Computed values

[PW91] fcc Ag: volume of the conventional unit cell = 71.11 Å³, number of atoms in the cell = 4
[PBEsol] AgCd2GaTe4 (Pm): cell volume (Z = 1) = 257.1 Å³